Computed values

When NiAuAg2 (R3m) is calculated with DFT-LDA (remark: doubtful), the magnetic moment per formula unit is 0.23 μB.
We ran r2SCAN meta-GGA on LaAgSb2 (P4/nmm) and found that its net moment per formula unit is 0.00 μB.